First-principles data

- FeNi6Sb in Cmmm, no. 65: HSE06 hybrid DFT (remark: doubtful) conventional cell volume (16 atoms) 195.8 Å³, volume per atom 12.24 Å³
- VTaSe5 in Cmmm, no. 65: DFT (PBEsol) conventional cell volume (Z = 4) 1015 Å³
- PtCu5Al4 in P3m1: HSE06 hybrid DFT conventional cell volume 138.8 Å³, number of atoms in the cell 10
- NOPF6 in R3, no. 146: optB86b-vdW conventional cell volume (hexagonal axes, Z = 3) 325.1 Å³
- GaIn2AlN4 in I-4, no. 82: PET-OMat-S (machine-learned potential) conventional cell volume (16 atoms) 214.6 Å³, volume per atom 13.41 Å³
- cubic ZnS: DFT (PBE) conventional cell volume (Z = 4) 161.4 Å³
- ZnCo2Fe in Fm-3m, no. 225: DFT (PBEsol) conventional cell volume 176.3 Å³, number of atoms in the cell 16
- Hg2PCl in R3m, no. 160: PBE+D3(BJ) conventional cell volume (hexagonal axes) 341.4 Å³, number of atoms in the cell 12
- rhombohedral BiI3: r²SCAN+rVV10 conventional cell volume (hexagonal axes, 24 atoms) 1031 Å³
- CoW in Pmma: PET-OMat-S (machine-learned potential) conventional cell volume 52.60 Å³, number of atoms in the cell 4, volume per atom 13.15 Å³
- FeDyAs3 in C2/m, no. 12: DFT (PBE) conventional cell volume (20 atoms) 375.8 Å³
- CrP4 in C2/c, no. 15: r²SCAN+D3 conventional cell volume 303.2 Å³, number of atoms in the cell 20
- Ti3N4 in C2/m, no. 12: DFT-LDA conventional cell volume 143.2 Å³, number of atoms in the cell 14, volume per atom 10.23 Å³
- In2Zn2Ag2Se5S in P1, no. 1: r2SCAN meta-GGA conventional cell volume (12 atoms) 306.7 Å³
- Tl2KCsO2 in Cm, no. 8: N12 conventional cell volume 323.6 Å³, number of formula units Z 2
- Ta4Mn4Si7 in I4/mmm, no. 139: DFT (PBE) conventional cell volume (Z = 4) 807.6 Å³
- Pu2C3-type Th2C3: DFT (PBEsol) conventional cell volume (Z = 8) 607.2 Å³, volume per atom 15.18 Å³
- Y3Ru2In in P4/mmm: DFT (PBEsol) conventional cell volume 127.3 Å³, number of formula units Z 1
- MgMn3Rh4 in Pmmm: r2SCAN meta-GGA conventional cell volume (Z = 1) 112.5 Å³
- Ba2LaTaO6 in R-3: r²SCAN+rVV10 conventional cell volume (hexagonal axes) 481.1 Å³, number of formula units Z 3
- Ba2H3I in P-3m1: r2SCAN meta-GGA conventional cell volume (6 atoms) 142.7 Å³, volume per atom 23.78 Å³
- PdCs4 in P-6m2, no. 187: r²SCAN+rVV10 conventional cell volume 362.8 Å³, number of formula units Z 1
- zinc-blende AlN: AM05 conventional cell volume 83.87 Å³, number of formula units Z 4
- Mg2Cu2Sr3P4 in P-3m1, no. 164: DFT (PBEsol) conventional cell volume (11 atoms) 232.8 Å³